DFT results

## Y3PtGa5 in P-62m
r²SCAN results
remark: metallic, and in good metals electrons carry most of the heat
Pugh's ratio B/G: 1.45
longitudinal speed of sound: 4.93 km/s
shear wave velocity: 2.96 km/s
mean acoustic wave velocity: 3.27 km/s
Debye temperature (ΘD): 361 K
minimum lattice contribution to the thermal conductivity: 0.83 W m-1 K-1

## CsRbIn2Pb2 in P4mm
r²SCAN results
remark: metallic, and in good metals electrons carry most of the heat
Pugh's ratio B/G: 1.88
longitudinal speed of sound: 2.07 km/s
shear wave velocity: 1.16 km/s
mean acoustic wave velocity: 1.29 km/s
Debye temperature (ΘD): 113 K
minimum lattice contribution to the thermal conductivity: 0.21 W m-1 K-1

## C24H16Br4Cu2FeN8 in P-1
r2SCAN+rVV10 results
Pugh's ratio B/G: 2.64
longitudinal speed of sound: 3.59 km/s
shear wave velocity: 1.80 km/s
mean acoustic wave velocity: 2.02 km/s
Debye temperature (ΘD): 265 K
minimum lattice contribution to the thermal conductivity: 0.78 W m-1 K-1

## cubic Cs2NaLaBr6
r2SCAN+rVV10 results
Pugh's ratio B/G: 1.93
longitudinal speed of sound: 2.86 km/s
shear wave velocity: 1.58 km/s
mean acoustic wave velocity: 1.76 km/s
Debye temperature (ΘD): 156 K
minimum lattice contribution to the thermal conductivity: 0.30 W m-1 K-1

## Zr4In2CP in P-3m1
r²SCAN results
remark: metallic, and in good metals electrons carry most of the heat
Pugh's ratio B/G: 1.62
longitudinal speed of sound: 5.59 km/s
shear wave velocity: 3.25 km/s
mean acoustic wave velocity: 3.61 km/s
Debye temperature (ΘD): 397 K
minimum lattice contribution to the thermal conductivity: 0.92 W m-1 K-1

## La2NTeF in I-4m2
r²SCAN results
Pugh's ratio B/G: 2.13
longitudinal speed of sound: 4.15 km/s
shear wave velocity: 2.23 km/s
mean acoustic wave velocity: 2.49 km/s
Debye temperature (ΘD): 261 K
minimum lattice contribution to the thermal conductivity: 0.60 W m-1 K-1

## G-phase Ti6Ni16Ge7
r²SCAN results
remark: metallic, and in good metals electrons carry most of the heat
Pugh's ratio B/G: 2.15
longitudinal speed of sound: 6.32 km/s
shear wave velocity: 3.38 km/s
mean acoustic wave velocity: 3.78 km/s
Debye temperature (ΘD): 486 K
minimum lattice contribution to the thermal conductivity: 1.4 W m-1 K-1

## K4OsO4 in C2/m
r²SCAN results
Pugh's ratio B/G: 2.04
longitudinal speed of sound: 3.75 km/s
shear wave velocity: 2.04 km/s
mean acoustic wave velocity: 2.28 km/s
Debye temperature (ΘD): 254 K
minimum lattice contribution to the thermal conductivity: 0.61 W m-1 K-1

## BaSrPtO4 in I4mm
r²SCAN results
Pugh's ratio B/G: 1.98
longitudinal speed of sound: 5.27 km/s
shear wave velocity: 2.90 km/s
mean acoustic wave velocity: 3.23 km/s
Debye temperature (ΘD): 391 K
minimum lattice contribution to the thermal conductivity: 1.0 W m-1 K-1

## La2Cu3Ga4Al in P-4m2
r²SCAN results
remark: metallic, and in good metals electrons carry most of the heat
Pugh's ratio B/G: 1.78
longitudinal speed of sound: 4.82 km/s
shear wave velocity: 2.73 km/s
mean acoustic wave velocity: 3.04 km/s
Debye temperature (ΘD): 341 K
minimum lattice contribution to the thermal conductivity: 0.81 W m-1 K-1

## CdBeSe2 in Cm
r²SCAN results
Pugh's ratio B/G: 2.19
longitudinal speed of sound: 4.40 km/s
shear wave velocity: 2.34 km/s
mean acoustic wave velocity: 2.61 km/s
Debye temperature (ΘD): 277 K
minimum lattice contribution to the thermal conductivity: 0.64 W m-1 K-1

## SrNiPt in P63/mmc
r²SCAN results
remark: metallic, and in good metals electrons carry most of the heat
Pugh's ratio B/G: 2.17
longitudinal speed of sound: 3.94 km/s
shear wave velocity: 2.11 km/s
mean acoustic wave velocity: 2.35 km/s
Debye temperature (ΘD): 251 K
minimum lattice contribution to the thermal conductivity: 0.58 W m-1 K-1

## HfZr2IrAg2Al3 in Amm2
r²SCAN results
remark: metallic, and in good metals electrons carry most of the heat
Pugh's ratio B/G: 2.29
longitudinal speed of sound: 4.99 km/s
shear wave velocity: 2.62 km/s
mean acoustic wave velocity: 2.93 km/s
Debye temperature (ΘD): 332 K
minimum lattice contribution to the thermal conductivity: 0.82 W m-1 K-1

## Sc4Ag3Al in P4/mmm
r²SCAN results
remark: metallic, and in good metals electrons carry most of the heat
Pugh's ratio B/G: 2.39
longitudinal speed of sound: 4.94 km/s
shear wave velocity: 2.56 km/s
mean acoustic wave velocity: 2.87 km/s
Debye temperature (ΘD): 315 K
minimum lattice contribution to the thermal conductivity: 0.76 W m-1 K-1

## epsilon-InSe
r2SCAN+rVV10 results
Pugh's ratio B/G: 1.80
longitudinal speed of sound: 2.97 km/s
shear wave velocity: 1.68 km/s
mean acoustic wave velocity: 1.87 km/s
Debye temperature (ΘD): 180 K
minimum lattice contribution to the thermal conductivity: 0.37 W m-1 K-1
observed: InSe (hexagonal): Debye temperature = 190 K

## AgNO3 in R3c
r²SCAN results
Pugh's ratio B/G: 4.11
longitudinal speed of sound: 3.09 km/s
shear wave velocity: 1.33 km/s
mean acoustic wave velocity: 1.50 km/s
Debye temperature (ΘD): 192 K
minimum lattice contribution to the thermal conductivity: 0.59 W m-1 K-1

## W2Mn2Fe2GaAl in P-4m2
r²SCAN results
remark: metallic, and in good metals electrons carry most of the heat
Pugh's ratio B/G: 1.63
longitudinal speed of sound: 5.27 km/s
shear wave velocity: 3.06 km/s
mean acoustic wave velocity: 3.40 km/s
Debye temperature (ΘD): 428 K
minimum lattice contribution to the thermal conductivity: 1.1 W m-1 K-1

## Nb2W3Mo2 in C2/m
r²SCAN results
remark: metallic, and in good metals electrons carry most of the heat
Pugh's ratio B/G: 2.32
longitudinal speed of sound: 5.53 km/s
shear wave velocity: 2.89 km/s
mean acoustic wave velocity: 3.24 km/s
Debye temperature (ΘD): 380 K
minimum lattice contribution to the thermal conductivity: 0.98 W m-1 K-1

## half-Heusler TiPtSn in F-43m
r²SCAN results
Pugh's ratio B/G: 2.40
longitudinal speed of sound: 4.82 km/s
shear wave velocity: 2.50 km/s
mean acoustic wave velocity: 2.79 km/s
Debye temperature (ΘD): 308 K
minimum lattice contribution to the thermal conductivity: 0.75 W m-1 K-1

## Sr4SiP4 in P-43n
r2SCAN+rVV10 results
Pugh's ratio B/G: 1.60
longitudinal speed of sound: 5.35 km/s
shear wave velocity: 3.13 km/s
mean acoustic wave velocity: 3.47 km/s
Debye temperature (ΘD): 346 K
minimum lattice contribution to the thermal conductivity: 0.73 W m-1 K-1

## LaNiAu in C2/m
r²SCAN results
remark: metallic, and in good metals electrons carry most of the heat
Pugh's ratio B/G: 7.40
longitudinal speed of sound: 3.22 km/s
shear wave velocity: 1.09 km/s
mean acoustic wave velocity: 1.24 km/s
Debye temperature (ΘD): 131 K
minimum lattice contribution to the thermal conductivity: 0.38 W m-1 K-1

## NdRuGe in P4/nmm
r²SCAN results
remark: metallic, and in good metals electrons carry most of the heat
Pugh's ratio B/G: 1.97
longitudinal speed of sound: 4.20 km/s
shear wave velocity: 2.32 km/s
mean acoustic wave velocity: 2.58 km/s
Debye temperature (ΘD): 278 K
minimum lattice contribution to the thermal conductivity: 0.64 W m-1 K-1

## Hf9W4Ni in P63/mmc
r²SCAN results
remark: metallic, and in good metals electrons carry most of the heat
Pugh's ratio B/G: 2.50
longitudinal speed of sound: 4.04 km/s
shear wave velocity: 2.07 km/s
mean acoustic wave velocity: 2.31 km/s
Debye temperature (ΘD): 255 K
minimum lattice contribution to the thermal conductivity: 0.62 W m-1 K-1

## ordered Mg3.5Zn0.5Pd in P3m1
r²SCAN results
remark: metallic, and in good metals electrons carry most of the heat
Pugh's ratio B/G: 2.42
longitudinal speed of sound: 4.81 km/s
shear wave velocity: 2.48 km/s
mean acoustic wave velocity: 2.78 km/s
Debye temperature (ΘD): 305 K
minimum lattice contribution to the thermal conductivity: 0.74 W m-1 K-1